First-principles data

r²SCAN predicts that PtRe3Ru4 (P-6m2, No. 187) has a net magnetic moment μ of 0.0 Bohr magnetons per atom.
r²SCAN gives BiTaO3 (Fd-3m) a net magnetic moment μ of 0.0 Bohr magnetons per atom.
r²SCAN predicts that gadolinium pyrogermanate (Gd2Ge2O7) (P1, No. 1) has a net magnetic moment μ of 0.0 Bohr magnetons per atom.
r²SCAN predicts that Ge7Ni16Sc6 (Fm-3m, No. 225) has a net magnetic moment μ of 0.0 Bohr magnetons per atom.
r²SCAN predicts that GdV2Al20 (Fd-3m) has a net magnetic moment μ of 0.0 Bohr magnetons per atom.
r2SCAN+rVV10 predicts that MnNbTe2 (Cmce, No. 64) has a net magnetic moment μ of 0.0 Bohr magnetons per atom.
r2SCAN+U gives BaLaNiO6Pa (Pc, No. 7) (remark: the magnetic order is undecided) a net magnetic moment μ of 0.0 Bohr magnetons per atom.
r2SCAN+rVV10 gives ClPSi3 (Pca2_1, No. 29) a net magnetic moment μ of 0.0 Bohr magnetons per atom.